Simulation summary

Crystal & Space group & Case & lab value & Method & Result \\
\hline
Ir$_{2}$MnGa & P4/mmm, #123 & in the unit cell of Ir$_{2}$ZnGa & - & HSE06 hybrid DFT & lowest q = 0 optical phonon frequency ν$_{opt}$ (minus sign if imaginary) 118.5 1/cm \\
CrB-type ScSi & - & -2% axial strain in the [010] direction & - & r2SCAN meta-GGA & lowest q = 0 optical phonon frequency ν$_{opt}$ (minus sign if imaginary) 198.1 1/cm \\
InGaSb2 & R3m & - & Ga0.5In0.5Sb (alloy, F-43m): thermal conductivity 0.053 W/(cm K) (polycrystal, 300 K) & GGA-PBEsol & lowest q = 0 optical phonon frequency ν$_{opt}$ (minus sign if imaginary) 28.52 1/cm; orientation-averaged phonon thermal conductivity at 300 K 8.745 W/mK; κ$_{L}$ (⊥ c, 300 K) 9.518 W/mK; average lattice thermal conductivity of the isotopically pure crystal at 300 K 8.819 W/mK \\
HfAg5 & P4/mmm & - & - & HSE06 hybrid DFT & lowest q = 0 optical phonon frequency ν$_{opt}$ (minus sign if imaginary) 50.19 1/cm \\